Computed values

[DFT-r2SCAN] CaBi3O13P3 in P2_1/m: distance to the next valence band = 0.61 eV
[DFT-r2SCAN] CaBi2O9P2 in Pnma: distance to the next valence band = 0.00 eV